We ran a search for hops corrected in HSE06 (with a learned potential, which alone relaxed some or all structures) on LiTaO₂ [P6₃/mmc, no. 194] (ion: Li, by: interstitial, directions: 1) and found that its lithium interstitial migration energy along the most favorable pathway (HSE06) is 0.141 eV.